formula	space group	functional	remark	E_mix (ref. MgZnSiO4 and MgZnGeO4, both Cm) [meV/atom]
Ge1 Mg2 O8 Si1 Zn2	No. 8	LDA	doubtful: it includes the strain energy of another functional's geometry	1.252